Calculations on TiVGe2Si2 (F222, no. 22) with MACE-MPA-0 (machine-learned potential) yield a cell volume V of 344.7 Å³, a number of atoms in the cell of 24 and a volume per atom of 14.36 Å³. Calculations on Mg2CuAuSn2 (P-4m2, no. 115) with PBE yield a cell volume V of 130.0 Å³ and a number of formula units Z of 1. With HSE06, we obtain for Li2CdSiSe3Te (Cm, no. 8) a cell volume V (16 atoms) of 406.5 Å³ and a volume per atom of 25.41 Å³. With r²SCAN, we obtain for gamma-CsPbI3 a cell volume V (Z = 4) of 932.8 Å³. With r²SCAN+D3(BJ)-ATM, we obtain for TaIrO4 (C2/m, no. 12) a cell volume V of 315.7 Å³ and a number of atoms in the cell of 24. Calculations on Mg3Cd5Si4 (P-43m, no. 215) with MS-PBEl yield a cell volume V of 260.0 Å³, a number of formula units Z of 1 and a volume per atom of 21.67 Å³. With MS-PBEl, we obtain for HfS (P63/mmc) a cell volume V of 67.20 Å³, a number of formula units Z of 2 and a volume per atom of 16.80 Å³. Calculations on SrO (Imm2, no. 44) with r²SCAN yield a cell volume V (Z = 20) of 760.0 Å³ and a volume per atom of 19.00 Å³. Calculations on SrTiF6 (R-3m, no. 166) with PBEsol yield a cell volume V (hexagonal axes) of 308.4 Å³, a number of formula units Z of 3 and a volume per atom of 12.85 Å³. Calculations on 21R-SiC with GFN1-xTB (tight binding) yield a cell volume V (hexagonal axes, Z = 21) of 474.0 Å³. With LDA, we obtain for Cs2AgBiBr6 (Fm-3m, no. 225) a cell volume V (40 atoms) of 1333 Å³. Calculations on C40H26K2O8 (C2/c, no. 15) with r²SCAN+rVV10 yield a cell volume V of 1411 Å³ and a number of atoms in the cell of 152. Calculations on cubic K2LiAlF6 (Fm-3m) with PBEsol yield a cell volume V of 480.1 Å³ and a number of formula units Z of 4. With r²SCAN, we obtain for Au4Li4Ge (I4/mmm, no. 139) a cell volume V (Z = 2) of 293.2 Å³. Calculations on LiB (P6/mmm, no. 191) with r²SCAN yield a cell volume V of 49.92 Å³ and a number of atoms in the cell of 4. Calculations on Sm10S19 (P42/n) with r²SCAN yield a cell volume V (Z = 2) of 1252 Å³. With PBE, we obtain for spinel ZnCr2Se4 a cell volume V of 1189 Å³ and a number of formula units Z of 8. Calculations on CaVZnF6 (P312, no. 149) with PBEsol yield a cell volume V of 118.1 Å³ and a number of atoms in the cell of 9. Calculations on SnSi4GeC4 (Cm) with PET-OMAD-S (machine-learned potential) yield a cell volume V (20 atoms) of 260.2 Å³. With r²SCAN, we obtain for IrPtB (Fdd2, no. 43) a cell volume V (Z = 16) of 600.0 Å³. Calculations on InAlGa2P2Bi2 (Amm2, no. 38) with HSE06 yield a cell volume V of 432.9 Å³ and a number of formula units Z of 2. With PBE, we obtain for Fe3Mo (Fm-3m, no. 225) a cell volume V (16 atoms) of 200.4 Å³. With PET-OMAD-S (machine-learned potential), we obtain for half-Heusler MgPtSb a cell volume V of 247.1 Å³ and a number of atoms in the cell of 12. With PET-OMAD-S (machine-learned potential), we obtain for SnPtO4 (Fdd2, no. 43) a cell volume V (Z = 8) of 548.2 Å³. Calculations on Ti2PtNiSi4 (Pm, no. 6) with PBE yield a cell volume V of 116.3 Å³, a number of formula units Z of 1 and a volume per atom of 14.54 Å³. With LDA, we obtain for In3BP3As (P3m1, no. 156) a cell volume V of 178.3 Å³ and a number of atoms in the cell of 8. Calculations on zinc-blende AlP (F-43m, no. 216) with HSE06 yield a cell volume V of 164.5 Å³, a number of atoms in the cell of 8 and a volume per atom of 20.56 Å³. Calculations on alpha-PbO2-type SnO2 (Pbcn) with PBEsol yield a cell volume V of 143.2 Å³ and a number of formula units Z of 4. With HSEsol, we obtain for Nb6CN5 (Amm2, no. 38) a cell volume V of 268.5 Å³ and a number of formula units Z of 2. Calculations on CuCo5Se8 (F-43m) with r²SCAN yield a cell volume V (Z = 4) of 989.0 Å³ and a volume per atom of 17.66 Å³. With PET-MAD-S 1.6 (machine-learned potential), we obtain for Li3SbS4 (I-42m, no. 121) a cell volume V of 348.8 Å³ and a number of atoms in the cell of 16. Calculations on BaCa4Se5 (C2/m, no. 12) with PET-OMAD-S (machine-learned potential) yield a cell volume V (20 atoms) of 544.6 Å³.